{"compound": "PbGeP₂O₈", "space_group": "C2/m", "method": "r2SCAN meta-GGA", "field gradient Vzz (P) [×10²¹ V/m²]": -2.93, "field gradient's asymmetry (P)": 0.04}
{"compound": "Hf₂Si₆C₇Ge", "space_group": "R3m", "method": "PET-OMAD-S (machine-learned potential)", "remark": "without LO-TO splitting", "highest zone-center phonon [cm⁻¹]": 890}